Simulation summary

AlAu2Zr (#194), (0001) plane strained biaxially by -1.6%; DFT (r2SCAN); perpendicular strain ε⊥ along the (0001) normal 1.827 %